CoTlF5 in No. 15
functional: r2SCAN+U
Neel temperature: 15 K
molecular-field ordering temperature: 44 K
paramagnetic Curie–Weiss temperature: -45 K
magnon band width: 7.7 meV
maximum magnon propagation speed: 4.2 km/s
min. magnon speed: 1.1 km/s

Sn2Al3NiSc3 in No. 189, 119Sn Mössbauer spectrum
functional: r2SCAN
tin isomer shift referenced to SnO2 or CaSnO3: 1.74 mm/s
quadrupole splitting ΔE_Q of Sn: 0.94 mm/s
principal EFG component V_zz at the Sn site: -11.3 ×10²¹ V/m²
Sn quadrupolar asymmetry parameter η_Q: 0.00

Zn8Pd4Y in No. 139
functional: r2SCAN
electronic density of states at the Fermi level N(E_F): 0.44 per eV per atom

SnGa6Pd8Ge in No. 146, (0001) in-plane biaxial strain of +0.5%
functional: BEEF-vdW
density of electronic states g(E) within roughly 0.4 eV on either side of the Fermi level: 0.240 states/eV per atom
energy difference ΔE with respect to the unstrained lattice: 0.429 meV/atom
average in-plane normal stress (+ tensile, − compressive): 0.848 GPa

FeNdGe2O7 in No. 14
functional: r2SCAN+U
bulk elastic modulus: 141 GPa

LaIBr in No. 63
functional: HSE06
calculated band gap E_g: 0.00 eV

AgAsOSe in P21
functional: r2SCAN
44 component of the elastic stiffness tensor in Voigt notation: 8.7 GPa
55 component of the elastic stiffness tensor in Voigt notation: 12.0 GPa
66 component of the elastic stiffness tensor in Voigt notation: 8.5 GPa
15 component of the elastic stiffness tensor in Voigt notation: 3.2 GPa
25 component of the elastic stiffness tensor in Voigt notation: 4.8 GPa
35 component of the elastic stiffness tensor in Voigt notation: 5.5 GPa

In2AuZr in No. 123
functional: r2SCAN
L*: 78
a* (CIELAB colour): 0.00
b* (CIELAB color): 0.00
chroma in the CIE L*a*b* colour space: 1

BSb in No. 216
functional: HSE06+D3
calculated lowest direct bandgap: 3.75 eV
calculated band gap in the presence of spin-orbit coupling: 1.08 eV
D_calc: 6.39 g/cm³
formation energy with respect to competing phases: 282 meV/atom

Zn2Rb2Cs4O5 in No. 8
functional: r2SCAN
effective mass of holes at an angle of 7° to [101]: 3.5 mₑ
m_h* along b: 14 mₑ
effective mass of holes at an angle of 9° to [10−1]: 49 mₑ

Zn4CdS3Te2 in No. 160, (11-20) in-plane biaxial strain of -0.75%
functional: Stillinger-Weber (force field)
energy difference ΔE with respect to the unstrained lattice: 1.244 meV/atom
average in-plane normal stress (+ tensile, − compressive): -1.105 GPa

TlH3F4 in R-3c
functional: r2SCAN shifted to the HSE06 gap
index of refraction at 589 nm for light polarized perpendicular to the c-axis: 1.56
refractive index n in the crystallographic c direction at λ = 589 nm: 1.54

Au3Cs6H2Cl in No. 12
functional: r2SCAN+rVV10
energy above the hull (EAH): 75 meV/atom
cohesive energy of the solid: 2.42 eV atom⁻¹
D_calc: 4.93 g/cm³
SOC-corrected formation energy: -0.544 eV atom⁻¹

W2PtCoP4 in No. 164
functional: r2SCAN
bulk resistivity at room temperature: 38.3 micro-ohm cm

RbMnFeCl5 in C2/c
functional: r2SCAN+U+rVV10
largest on-site spin moment (sphere-integrated): 4.43 μB
energy of the lowest competing magnetic order relative to the lowest altermagnetic order: -6.0 meV per magnetic atom

Sn/CdZnTe2(110) Schottky junction
functional: r2SCAN
interfacial energy σ: 0.50 J/m2

Ba2P2TeO9 in P-1, K on Ba's site, site 2i at 0.37 0.81 0.42
functional: r2SCAN with HSE06 band edges
remark: further charges may be stable
acceptor ionization energy (0/-): 1.49 eV
(0/-) acceptor level below the conduction band: 3.67 eV

Cu5Li2Si4O14 in No. 2
functional: HSE06
optical dielectric constant: 3.20
optical index n: 1.79
refractive index anisotropy (Δn): 0.151
sub-bandgap reflectance: 0.080
optical polarizability: 27.3 Å³ per formula unit

MnMo3 in No. 123
functional: r2SCAN
bulk elastic modulus: 196 GPa

Ni24MgSr23O72 in No. 8
functional: r2SCAN+U
volume per atom: 12.0 Å³/atom

La3Ni2As2N3 in I4/mmm
functional: r2SCAN
bulk elastic modulus: 137 GPa

Ta5GeB2 in I4/mcm
functional: r2SCAN
formation energy per atom: -0.66 eV atom⁻¹

Zr3O in No. 182
functional: r2SCAN
one-dimensional rms displacement of Zr atoms at 298 K: 0.068 Å
one-dimensional rms displacement of O atoms at 298 K: 0.072 Å

Pd4TiZr2Sb4 in No. 121
functional: r2SCAN
band gap pressure coefficient: 12.3 meV/GPa
calculated change in band gap per unit volumetric strain: -1.39 eV
calculated direct-gap volume deformation potential a_V: -1.11 eV
incompressibility K: 113 GPa

Fe3Cr3Ge2B in No. 189
functional: r2SCAN
D_calc: 7.42 g/cm³
formation energy with respect to competing phases: 118 meV/atom
cohesive energy of the solid: 4.28 eV atom⁻¹
DOS at the Fermi level: 0.59 per eV per atom

InCuNiMn in No. 216
functional: r2SCAN
net spin moment: 1.06 μB/atom

AgBaO2 in No. 123
functional: r2SCAN
real relative permittivity (n² − k²) at 633 nm: 0.01
imaginary part of the dielectric constant at a wavelength of 633 nm: 1.1

MnCuAl2 in P4/mmm
functional: r2SCAN+DMFT at 600 K with a fixed double counting, paramagnetic
DMFT spectral gap in the paramagnetic state: 0.0 eV
largest instantaneous local magnetic moment along one axis from DMFT: 2.75 μB
maximum single-axis long-lived local moment of the paramagnetic phase from DMFT: 2.26 μB

CdCu2SiTeSe3 in No. 8, Mg_Cu
functional: HSE06
(+/0) donor level above the valence band: 1.36 eV
donor ionization energy (+/0): 0.01 eV

WTeSe in C2/m, at 300 K
functional: r2SCAN+rVV10
remark: metallic, and in good metals electrons carry most of the heat; the lattice part leaves out scattering by electrons, so may be too high
lattice thermal conductivity along the a axis: 3.9 W m⁻¹ K⁻¹
κ_ph ∥ b: 10 W m⁻¹ K⁻¹
κ_ph ∥ c: 17 W m⁻¹ K⁻¹

Sr2Ca2NiCo3 in Pm, 2 + 2 superlattice
functional: PBEsol
net spin moment: 0.31 μB/atom

SnNiGe in No. 216
functional: HISS
highest Γ-point phonon frequency of the simulation cell: 217.6 1/cm
energy of mixing ΔE_mix (reference states: NiSn2 and NiGe2, both in space group Fm-3m): 34.95 meV/atom